DFT (r2SCAN) run on Nb4ZnC3 in P6_3/mmc finished: mean Bader basin volume V_Bader of Nb = 12.5 Å^3, mean Bader basin volume V_Bader of Zn = 18.5 Å^3, mean Bader basin volume V_Bader of C = 11.5 Å^3
r2SCAN+U run on CaMn4O6 in P2_1 finished: single-crystal elastic constant C44 = 64.7 GPa, single-crystal elastic constant C55 = 60.5 GPa, single-crystal elastic constant C66 = 52.8 GPa, single-crystal elastic constant C15 = -25.1 GPa, single-crystal elastic constant C25 = -15.6 GPa, single-crystal elastic constant C35 = -24.6 GPa
DFT (r2SCAN) run on La2PtCuAs2O2 in P-4m2 finished: N_2p(EF) of O in states/(eV·O atom) = 0.040
DFT (r2SCAN) run on Ti4MoAu3 in P4/mmm finished: crystallographic density Dx = 10.9 g/cm^3